First-principles data

PBEsol, from the optical spectrum gives BaAcTe2 in P63/mmc, #194 (wavelength: 633, thickness: 200) a plasma frequency of the Drude term of 3.17 eV.

r2SCAN, from the optical spectrum gives TlTaS2 in P63/mmc, #194 a plasma frequency of the Drude term of 4.25 eV.

r2SCAN, from the optical spectrum predicts that C15 MgZn2 in Fd-3m has a plasma frequency of the Drude term of 6.33 eV.

r2SCAN, from the optical spectrum gives BaCu2Sb2 in I4/mmm a plasma frequency of the Drude term of 2.91 eV.

r2SCAN, from the optical spectrum predicts that ThIBr in P63/mmc, #194 has a plasma frequency of the Drude term of 2.27 eV.

r2SCAN, from the optical spectrum predicts that LuPdGa2 in Cmcm has a plasma frequency of the Drude term of 4.70 eV.

r2SCAN, from the optical spectrum gives Sr3SnN in Pm-3m, #221 a plasma frequency of the Drude term of 2.51 eV.

r2SCAN, from the optical spectrum predicts that ThSb2 in P4/nmm has a plasma frequency of the Drude term of 4.49 eV.

r2SCAN+rVV10, from the optical spectrum gives Na4SnSb3 in Pmm2, #25 a plasma frequency of the Drude term of 2.85 eV.

r2SCAN, from the optical spectrum predicts that Ba2Pd4Sb2S in P-3m1 has a plasma frequency of the Drude term of 3.44 eV.

r2SCAN+rVV10, from the optical spectrum predicts that RbRh2As2 in I4/mmm has a plasma frequency of the Drude term of 3.37 eV.

r2SCAN, from the optical spectrum gives AcTeSe in P4/nmm (wavelength: 1064, thickness: 10) a plasma frequency of the Drude term of 5.00 eV.

r2SCAN, from the optical spectrum predicts that Pt4Zn3Ge5 in P-4m2, #115 has a plasma frequency of the Drude term of 5.41 eV.

r2SCAN+rVV10, from the optical spectrum gives K3Au4Zn5 in P-3m1 (wavelength: 633, thickness: 10) a plasma frequency of the Drude term of 5.08 eV.

r2SCAN, from the optical spectrum predicts that RbNi3Se4 in P6/mmm, #191 has a plasma frequency of the Drude term of 1.35 eV.

r2SCAN, from the optical spectrum gives Hf2BSe in P63/mmc (wavelength: 633, thickness: 10) a plasma frequency of the Drude term of 4.29 eV.